DFT results

Formula & Space group & Functional & Result \\
\hline
TiGeSi & Fdd2 & r2SCAN & unit cell volume 357.4 Å³; number of formula units Z 8 \\
tetragonal ZnPbO$_{2}$ & No. 99 & rVV10 & unit cell volume 65.80 Å³; number of atoms in the cell 4 \\
tetragonal YInAl$_{2}$N$_{4}$ & No. 82 & r2SCAN & unit cell volume 211.7 Å³; number of formula units Z 2 \\
cubic ThIr$_{2}$ & No. 227 & r2SCAN & unit cell volume 452.2 Å³; number of formula units Z 8; volume per atom 18.84 Å³ \\
WO3 & Pm-3m & r2SCAN & unit cell volume (4 atoms) 55.21 Å³; volume per atom 13.80 Å³ \\
orthorhombic Ba$_{4}$In$_{6}$O$_{13}$ & No. 45 & PBEsol & unit cell volume (92 atoms) 1436 Å³ \\
trigonal Sn$_{2}$CdS$_{2}$Se & No. 156 & LDA & unit cell volume (6 atoms) 136.4 Å³ \\
Ag5CuIn2 & Pmm2 & PBEsol & unit cell volume (8 atoms) 136.7 Å³ \\
Mo3PtSe2S2Te4 & Cm & r2SCAN & unit cell volume 559.4 Å³; number of atoms in the cell 24; volume per atom 23.31 Å³ \\
ScInS3 & R3c & r2SCAN & unit cell volume (hexagonal axes, 30 atoms) 654.0 Å³ \\
Zn3BeS4 & R3m & HSE06 & unit cell volume (hexagonal axes, Z = 3) 445.2 Å³ \\
orthorhombic SbF$_{3}$ & No. 40 & PBE+D3 & unit cell volume 265.6 Å³; number of atoms in the cell 16; volume per atom 16.60 Å³ \\
orthorhombic CdThSe$_{3}$ & No. 63 & r2SCAN+rVV10 & unit cell volume 510.2 Å³; number of atoms in the cell 20 \\
CaF2-type NiSi$_{2}$ & - & revPBE & unit cell volume (12 atoms) 165.0 Å³ \\
trigonal La$_{2}$YScO$_{6}$ & No. 156 & MACE-MPA-0 (machine-learned potential) & unit cell volume (Z = 1) 147.1 Å³; volume per atom 14.71 Å³ \\
clathrate-I Ba$_{4}$Cu$_{3}$Ge$_{20}$ & - & vdW-DF-cx & unit cell volume (54 atoms) 1204 Å³; volume per atom 22.29 Å³ \\